Simulation summary

[r²SCAN+rVV10] Rb3Ag2PdCl9 (#164): V/N = 25.3 Å³ per atom
[r2SCAN] CsYNi4Hf4Te10 (#8): V/N = 36.6 Å³ per atom